crystal	space group	theory	result
CoNi₃Ag₂Al₆	I4mm	PBEsol	unit cell volume 312.9 Å³; number of atoms in the cell 24
Ni₄Ag₅Cu	P4/mmm	PBEsol	volume of the conventional unit cell 135.6 Å³; number of atoms in the cell 10
NiSnTe3	R-3	r2SCAN+rVV10	volume of the conventional unit cell (hexagonal axes, Z = 6) 808.8 Å³; volume per atom 26.96 Å³
Lu₂Cu₂S₅	P4₂/m	r²SCAN	unit cell volume 349.8 Å³; number of formula units Z 2
Zn₂AsBr	I-42d	PBEsol	unit-cell volume 390.0 Å³; number of formula units Z 4; volume per atom 24.38 Å³
tin diselenide (SnSe₂)	P4₂/mnm	MACE-MPA-0 (machine-learned potential)	cell volume V (6 atoms) 169.7 Å³
HgZn₄S₅	I-4m2	LDA	cell volume 395.9 Å³; number of formula units Z 2
HfSn₂S₅Se	Cm	PBE+D3(BJ)	unit cell volume 412.6 Å³; number of formula units Z 2; volume per atom 22.92 Å³